Formula	Symmetry	Method	Remark	Result
HgGa4P4Se	R3m, no. 160	r2SCAN	signs depend on the cell's orientation	22 component of the linear electro-optic tensor r 4.30 pm/V; 51 component of the linear electro-optic tensor r 3.15 pm/V; 33 component of the linear electro-optic tensor r -2.70 pm/V; 13 component of the linear electro-optic tensor r 1.41 pm/V
NaYMgWO6	P21, no. 4	r2SCAN	signs depend on the cell's orientation	12 component of the linear electro-optic tensor r 2.08 pm/V; 41 component of the linear electro-optic tensor r -0.79 pm/V; 52 component of the linear electro-optic tensor r -0.63 pm/V; 32 component of the linear electro-optic tensor r 0.50 pm/V; 61 component of the linear electro-optic tensor r 0.30 pm/V; 22 component of the linear electro-optic tensor r 0.10 pm/V
Ga2GeSe	I-42d, no. 122	r2SCAN	signs depend on the cell's orientation	63 component of the linear electro-optic tensor r 4.51 pm/V; 41 component of the linear electro-optic tensor r 3.99 pm/V
half-Heusler ErNiSb	F-43m, no. 216	r2SCAN	signs depend on the cell's orientation	41 component of the linear electro-optic tensor r 2.21 pm/V
BaSrMgSbP	Cmc21	r²SCAN and r²SCAN+rVV10	signs depend on the cell's orientation	33 component of the linear electro-optic tensor r 4.51 pm/V; 42 component of the linear electro-optic tensor r -1.02 pm/V; 13 component of the linear electro-optic tensor r -0.62 pm/V; 51 component of the linear electro-optic tensor r -0.38 pm/V; 23 component of the linear electro-optic tensor r 0.35 pm/V
MgInGaO4	R3m, no. 160	r2SCAN	signs depend on the cell's orientation	33 component of the linear electro-optic tensor r -2.33 pm/V; 51 component of the linear electro-optic tensor r 0.64 pm/V; 22 component of the linear electro-optic tensor r 0.25 pm/V; 13 component of the linear electro-optic tensor r -0.18 pm/V
NaMg4V3O12	I-42d	r2SCAN	signs depend on the cell's orientation	41 component of the linear electro-optic tensor r 0.40 pm/V; 63 component of the linear electro-optic tensor r 0.39 pm/V
IrTaO4	I41md, no. 109	r2SCAN	signs depend on the cell's orientation	33 component of the linear electro-optic tensor r -2.76 pm/V; 51 component of the linear electro-optic tensor r -2.33 pm/V; 13 component of the linear electro-optic tensor r 1.98 pm/V
AlPSe3S	P1, no. 1	r²SCAN and r²SCAN+rVV10	signs depend on the cell's orientation	61 component of the linear electro-optic tensor r -0.57 pm/V; 43 component of the linear electro-optic tensor r 0.51 pm/V; 62 component of the linear electro-optic tensor r 0.50 pm/V; 21 component of the linear electro-optic tensor r 0.23 pm/V; 32 component of the linear electro-optic tensor r 0.22 pm/V; 33 component of the linear electro-optic tensor r 0.01 pm/V
Ag2MgSnS4	P-42m	r2SCAN	signs depend on the cell's orientation	41 component of the linear electro-optic tensor r 1.34 pm/V; 63 component of the linear electro-optic tensor r 0.09 pm/V
MgGa2SiAs4	I-42m	r2SCAN	signs depend on the cell's orientation	63 component of the linear electro-optic tensor r 2.94 pm/V; 41 component of the linear electro-optic tensor r 2.74 pm/V
CsC4O3SF9	P21, no. 4	r²SCAN and r²SCAN+rVV10	signs depend on the cell's orientation	32 component of the linear electro-optic tensor r -0.39 pm/V; 43 component of the linear electro-optic tensor r -0.24 pm/V; 63 component of the linear electro-optic tensor r -0.20 pm/V; 41 component of the linear electro-optic tensor r 0.09 pm/V; 61 component of the linear electro-optic tensor r -0.08 pm/V; 12 component of the linear electro-optic tensor r 0.05 pm/V